First-principles data

tetragonal Y$_2$Pd$_4$ZnGe$_3$ (space group P$\bar{4}$m2) was studied in DFT (r2SCAN), where its reflectance at 450 nm equals 40 %, its reflectance at 550 nm equals 53 %, its reflectance at 633 nm equals 55 % and its reflectance at 650 nm equals 55 %.